Simulation summary

According to r2SCAN+U+rVV10, Co2(TeO3)Cl2 (P21/m) has a mean phonon frequency (Co) of 190 cm-1, a mean phonon frequency (Te) of 183 cm-1, a mean phonon frequency (Cl) of 169 cm-1 and a mean phonon frequency (O) of 438 cm-1.
At the r2SCAN level, vanadium antimonate (P21/c) shows a mean phonon frequency (V) of 297 cm-1, a mean phonon frequency (Sb) of 240 cm-1 and a mean phonon frequency (O) of 470 cm-1.